First-principles data

At the AMSET without the carriers' screening of phonons (r²SCAN's bands fitted to HSE06's, with spin-orbit coupling) level, rhombohedral BaCdPbP2 (R-3m, no. 166) (temperature: 600, bands: hse06, carriers: holes, doping: 19) shows an AMSET thermopower at 600 K for 10¹⁹ cm⁻³ hole doping of 344 μV K⁻¹, a p-type PF_max (AMSET, 600 K) of 9.8 μW/(cm K²), a (S²σ)_max for hole doping along the highest-PF axis (AMSET, T = 600 K) of 11.5 μW/(cm K²), a ratio of the maximum p-type power factor along the best axis to the worst-axis power factor at the same carrier concentration (AMSET, 600 K) of 1.8 and a figure of merit zT at 600 K and optimal hole doping, using an assumed value of κl of 0.47.
According to AMSET without the carriers' screening of phonons (r²SCAN's bands fitted to HSE06's, with spin-orbit coupling), tetradymite Bi2Te2S has an AMSET thermopower at 600 K for 10¹⁹ cm⁻³ hole doping of 224 μV K⁻¹, a Fröhlich scattering rate for holes in the pristine material at 600 K of 126.1 per ps and a fraction of hole scattering due to polar phonons in the pure crystal at 600 K of 90 %.